We ran r2SCAN meta-GGA on MnRhZn in Cm and found that its elastic stiffness C46 is -5.6 GPa. When the point defect N_O in In₂O₅Ra₂ in Ima2, no. 46 (site 4b at 0.25 0.65 0.34) is calculated with r2SCAN with HSE06 band edges, the zero-phonon energy for hole capture at a centre of charge -1 is 1.67 eV, the lattice relaxation energy for hole capture by the -1 charge state is 0.67 eV, the average phonon energy for hole capture in charge state -1 is 46 meV, the HR factor S, lower limit (h⁺ capture, charge state -1) is 14.6, the crossing-point barrier for nonradiative multiphonon hole capture by the center in charge state -1 is 0.38 eV and the E_em (radiative h⁺ capture, initial charge -1) is 1.01 eV. We ran HSE06 hybrid DFT on Hg₂PoTe in P4/mmm, no. 123 (+3% uniaxial strain along [110], other dimensions held) and found that its min. optical phonon freq. at Γ (imag. as negative) is 10.29 1/cm. We ran HSE06+D3 on GeSbTe₃ in R3̄, no. 148 and found that its computed lowest direct bandgap is 0.630 eV. When KHgUCl6 in P-31c is calculated with r2SCAN+rVV10, the formation energy from the elements is -1.80 eV/atom. When Co₁₃La₆Sn in I4/mcm, no. 140 is calculated with r2SCAN meta-GGA, the theoretical density is 7.49 g/cm^3. When CsNaO₃Ti in Cmcm, no. 63 is calculated with r2SCAN meta-GGA, the Cs RMS displacement per axis at 0 K is 0.043 angstrom, the Na RMS displacement per axis at 0 K is 0.064 angstrom, the Ti RMS displacement per axis at 0 K is 0.040 angstrom and the O RMS displacement per axis at 0 K is 0.061 angstrom. We ran r2SCAN with HSE06 band edges on the point defect In_Si in BaRh₂Si₉ in C2/c, no. 15 (site 8f at 0.0 0.34 0.52) and found that its acceptor ionization energy (0/−) is 0.00 eV and its (0/−) CTL below the CBM is 0.34 eV.